DFT results

1. Co5Ni2 intermetallic [No. 12]: derived from the RPA on the volume (on r2SCAN's orbitals) density (RPA) 8.87 g/cm³
2. 2H-copper aluminum oxide: derived from the RPA on the volume (on r2SCAN's orbitals) density (RPA) 5.029 g/cm³; vs observed: CuAlO2 (rhombohedral, R-3m): density = 5.104 g/cm³ (X-ray)